Simulation summary

DFT-r2SCAN predicts that the (010) surface of SrLaZn10 (Pmmm) (ending in half a plane of Zn over SrZn3) has an E_vac − E_F of 3.79 eV. DFT-r2SCAN predicts that the (001) monoclinic Sc5S2 surface (C2/c) (12.4 Å thick film) has an E_vac − E_F of 3.37 eV. DFT-r2SCAN gives the (110) cubic AlPtLi2 surface (F-43m) an E_vac − E_F of 3.87 eV. DFT-HSE06 gives the (110) surface of ZrAg5 (P4/mmm) (8.3 Å film) an E_vac − E_F of 3.82 eV. DFT-r2SCAN predicts that the (10-10) surface of Zr2Mo3C5 (P63/mmc) has an E_vac − E_F of 3.57 eV. DFT-r2SCAN gives the (010) orthorhombic Tl2PdEu surface (Cmcm) (Eu-terminated, with 2 Tl beneath) an E_vac − E_F of 3.03 eV. DFT-r2SCAN predicts that the (010) surface of MgPdF4 (Cmmm) (13.3 Å film) has an E_vac − E_F of 6.42 eV. DFT-r2SCAN predicts that the (201) orthorhombic TcTiB2 surface (Pnma) has an E_vac − E_F of 4.38 eV. DFT-PBEsol gives the (010) orthorhombic In4NiSr surface (Cmcm) (without spin polarization) an E_vac − E_F of 3.99 eV. DFT-r2SCAN gives the (100) cubic CdNi4Nd surface (F-43m) (terminated by half a layer of Cd, with 2 Ni beneath) an E_vac − E_F of 4.19 eV. DFT-PBEsol gives the (112) tetragonal Th2FeN4 surface (I4/mmm) an E_vac − E_F of 3.24 eV. r²SCAN+rVV10 predicts that the (211) tetragonal Hf3Si2 surface (P4/mbm) has an E_vac − E_F of 3.93 eV. DFT-r2SCAN predicts that the (0001) ilmenite-type BiAgO3 surface (Ag-terminated, with 3 O beneath) has an E_vac − E_F of 6.24 eV. DFT-r2SCAN predicts that the (131) monoclinic Hf6C5N surface (C2/m) (Hf6C5N-terminated, with Hf6C5N beneath) has an E_vac − E_F of 3.54 eV. DFT-r2SCAN predicts that the (110) beta-Mn-type Ag2Pd3S surface (terminated by half a layer of Pd2S2, with Pd beneath) has an E_vac − E_F of 4.97 eV. DFT-r2SCAN predicts that the (110) tetragonal PdNiFe2N surface (P4/mmm) (terminated by 2 Fe, with NiPdN beneath) has an E_vac − E_F of 3.82 eV. DFT-r2SCAN gives the (100) monoclinic Ga3Pd2Ba2 surface (C2/m) (terminated by half a layer of Ga, with Pd beneath) an E_vac − E_F of 2.80 eV. DFT-r2SCAN predicts that the (001) tetragonal AlAuTa2 surface (I4/mmm) (terminated by 2 Ta, with AuAl beneath) has an E_vac − E_F of 5.17 eV. DFT-PBEsol predicts that the (101) surface of BaAl4 (I4/mmm) has an E_vac − E_F of 2.57 eV. DFT-r2SCAN gives the (10-11) surface of LaRh3 (R-3m) (ending in Rh over La) an E_vac − E_F of 3.23 eV. DFT-r2SCAN gives the (111) cubic Ba14LiNa14N6 surface (Fm-3m) (terminated by 3 Na, with 3 Na and Ba beneath) an E_vac − E_F of 2.51 eV. DFT-r2SCAN gives the (100) cubic Cu4MnY surface (F-43m) an E_vac − E_F of 4.07 eV. r²SCAN+rVV10 predicts that the (111) orthorhombic BiSnSm surface (Cmcm) has an E_vac − E_F of 3.80 eV. DFT-r2SCAN predicts that the (100) monoclinic Tm11Ce4S22 surface (C2/m) (S-terminated, with Tm and S beneath) has an E_vac − E_F of 3.80 eV.